{"compound": "Pu2RuPt3Si4", "space_group": "P-4m2, no. 115", "method": "DFT-r2SCAN", "highest NQR line (Ru) [MHz]": 12.8}
{"compound": "Fr2KScI6", "space_group": "Fm-3m, no. 225", "method": "r²SCAN+rVV10", "highest NQR line (I) [MHz]": 86.5}
{"compound": "Sr2RhTiO6", "space_group": "Fm-3m, no. 225", "method": "DFT-r2SCAN", "highest NQR line (O) [MHz]": 1.51}
{"compound": "YNi3AuB", "space_group": "P6/mmm", "method": "DFT-r2SCAN", "highest NQR line (B) [MHz]": 0.209}
{"compound": "Fr2RbCmCl6", "space_group": "Fm-3m", "method": "r²SCAN+rVV10", "highest NQR line (Cl) [MHz]": 1.41}